| formula | symmetry | method | result |
|---|---|---|---|
| C$_5$H$_4$N$_2$O$_2$ | P2$_1$/m, monoclinic | HSE06+D3(BJ) | unit-cell volume 258.1 Å³; number of atoms in the cell 26 |
| Cu9Zn2 | C2/m | GGA-PBEsol | unit-cell volume (Z = 2) 256.3 Å³ |
| LaInSe$_3$ | Pnma, orthorhombic | r2SCAN+rVV10 | unit-cell volume 498.0 Å³; number of formula units Z 4; volume per atom 24.90 Å³ |
| Ti$_3$SnC | Pm$\bar{3}$m, cubic | LAK | unit-cell volume (Z = 1) 78.16 Å³; volume per atom 15.63 Å³ |
| Ti$_2$HfCN$_2$ | Imm2, orthorhombic | r2SCAN meta-GGA | unit-cell volume (Z = 2) 126.1 Å³; volume per atom 10.51 Å³ |
| chalcopyrite CuGaTe$_2$ | - | PET-MAD-S 1.6+D3(BJ) (machine-learned potential) | unit-cell volume (Z = 4) 430.4 Å³ |
| NiFeHTeO6 | P1 | r2SCAN+U | unit-cell volume 100.6 Å³; number of atoms in the cell 10 |
| Co2Ga3 | I4/mmm | DFT-LDA | unit-cell volume 789.6 Å³; number of atoms in the cell 60; volume per atom 13.16 Å³ |
| Hf$_2$Mo | P$\bar{3}$m1, trigonal | r2SCAN meta-GGA | unit-cell volume (Z = 2) 116.7 Å³ |
| Li$_2$MoO$_4$ | Pmn2$_1$, orthorhombic | GGA-PBE | unit-cell volume (14 atoms) 198.0 Å³ |
| TiVP$_4$O$_{14}$ | P1, triclinic | GGA-PBE | unit-cell volume 267.2 Å³; number of atoms in the cell 20; volume per atom 13.36 Å³ |
| CdSnBr6 | R3 | DFT-LDA | unit-cell volume (hexagonal axes) 680.0 Å³; number of atoms in the cell 24 |
| RbLuPo$_2$ | R$\bar{3}$m, rhombohedral | r2SCAN+rVV10 | unit-cell volume (hexagonal axes) 455.9 Å³; number of atoms in the cell 12 |
| FeTaTe2 | P21/c | r2SCAN+rVV10 | unit-cell volume (Z = 4) 376.0 Å³ |
| Hf$_5$CuSb$_3$ | P6$_3$/mcm, hexagonal | r2SCAN meta-GGA | unit-cell volume (18 atoms) 360.0 Å³ |
| Ge$_2$Si | I4$_1$/amd, tetragonal | r2SCAN meta-GGA | unit-cell volume (Z = 4) 261.6 Å³ |